First-principles data

Calculations on a random alloy of Ge1.889Si1.111N4 (space group P63/m) with DFT-HSE06 yield a theoretical band gap with spin-orbit coupling of 4.55 eV and a theoretical least direct gap of 4.58 eV.
With DFT-r2SCAN, we obtain for Y3IrAg2 (space group Cmmm) a theoretical band gap with spin-orbit coupling of 0.00 eV.
Calculations on Fe14IrGa (space group Cmmm) with DFT-r2SCAN yield a theoretical band gap with spin-orbit coupling of 0.00 eV.
With DFT-r2SCAN, we obtain for In1 Mg1 Ni1 Pt1 (space group No. 216) a theoretical band gap with spin-orbit coupling of 0.00 eV.